Calculated properties

r2SCAN gives HgCaNaF6 (P42nm, no. 102) a unit cell volume (Z = 2) of 275.9 Å³.
PET-OMat-S (machine-learned potential) predicts that SnAuYMg (F-43m, no. 216) has a unit cell volume of 366.7 Å³ and a number of atoms in the cell of 16.
SevenNet-0 (machine-learned potential) gives MgHf4N2O (P-6m2, no. 187) a unit cell volume (8 atoms) of 120.3 Å³.
WC gives InGaAl2P4 (Amm2) a unit cell volume of 346.1 Å³ and a number of formula units Z of 2.